Computed values

beta-Ga₂O₃ in C2/m, Ca_{Ga} / r2SCAN, against HSE06's band edges / acceptor transition level relative to the valence band maximum 1.24 eV / deepest defect energy level (above the VBM or below the CBM, whichever is closer) 1.24 eV
Ag₂CdSSe₃Si in Cm, Mg_{Si} / r2SCAN+rVV10, against HSE06's band edges / acceptor transition level relative to the valence band maximum 0.40 eV / deepest defect energy level (above the VBM or below the CBM, whichever is closer) 0.40 eV / defect-related photoluminescence (PL) peak energy 0.00 eV / classical capture barrier 0.13 eV
Sb₂Te₃ in C2/m, Sᵢ / r2SCAN+rVV10, against HSE06's band edges / acceptor transition level relative to the valence band maximum 0.29 eV / deepest defect energy level (above the VBM or below the CBM, whichever is closer) 0.23 eV
Zn3BeSe4 in P-43m, Cu on Be's site / r2SCAN, against HSE06's band edges / acceptor transition level relative to the valence band maximum 1.19 eV / deepest defect energy level (above the VBM or below the CBM, whichever is closer) 1.19 eV